Computed values

r²SCAN predicts that Na₈CeO₆ (R3̄) has an energy above hull of 6 meV/atom, a cohesive energy of 3.85 eV/atom and a density of 3.41 g/cm³.
r2SCAN+U predicts that Mn2VO5 (C2/c) has an energy above hull of 35 meV/atom and a density of 4.06 g/cm³.